Q: What does DFT-r2SCAN give for SrTi4(AsO4)6 (R-3)?
A: The C15 is -0.7 GPa.

Q: What does r2SCAN+U give for Cu3Co(OH)6Cl2 (P21)?
A: The energy above the convex hull is 0.0 meV per atom and the crystallographic density D<sub>x</sub> is 3.71 g cm⁻³.

Task: estimate the DFT-r2SCAN result for AlAu<sub>4</sub>Ge (No. 15).
Answer: calculated band gap 0.00 eV

Q: What does PBEsol+D3 give for Al<sub>2</sub>PSb (No. 156) (at 4 GPa)?
A: The calculated band gap is 0.42 eV.

Q: What does DFT-r2SCAN give for Au<sub>2</sub>Ba<sub>6</sub>P (No. 58)?
A: The first-neighbor distance r(Ba–P) is 3.18 Å and the first-neighbor distance r(Ba–Au) is 3.31 Å.

Q: What does r2SCAN and r2SCAN+rVV10 give for AgBaP (No. 194)?
A: The ε<sub>s</sub> is 21.0.

Q: What does r2SCAN+rVV10 give for melt-quenched amorphous As<sub>50</sub>Te<sub>16</sub>Se<sub>34</sub> (remark: a learned potential made the glass)?
A: The mass density ρ<sub>m</sub> is 4.76 g cm⁻³.

Q: What does DFT-r2SCAN give for Li<sub>2</sub>Rh<sub>2</sub>S<sub>6</sub>U (No. 12)?
A: The first-neighbor distance r(Rh–S) is 2.39 Å, the first-neighbor distance r(Li–S) is 2.52 Å and the first-neighbor distance r(U–S) is 2.65 Å.

Q: What does r2SCAN+rVV10 give for C<sub>7</sub>H<sub>12</sub>O<sub>10</sub>SZn (No. 9)?
A: The shear modulus G is 7.5 GPa, the E is 20.8 GPa, the Poisson's ratio (μ) is 0.38, the crystallographic density D<sub>x</sub> is 2.02 g cm⁻³, the bulk modulus of elasticity is 29.0 GPa and the universal anisotropy index A^U is 0.99.

Q: What does r2SCAN+rVV10 give for Bi<sub>2</sub>O<sub>2</sub>Te(103) [I4/mmm] covered by PdAs<sub>2</sub>(110) [Pa-3]?
A: The shortest film–substrate distance is 1.80 Å.

Task: estimate the DFT-r2SCAN result for GaPtRhTi (No. 119).
Answer: shear modulus G 82.9 GPa, E 220 GPa, Poisson's ratio (μ) 0.33, crystallographic density D<sub>x</sub> 11.9 g cm⁻³, bulk modulus of elasticity 216 GPa and universal anisotropy index A^U 1.1

Q: What does r2SCAN0 give for BiSb2GaTe6 (P1)?
A: The calculated largest spacing between adjacent energy levels near the Fermi level is 1.359 eV and the calculated occupied-unoccupied gap is 1.359 eV.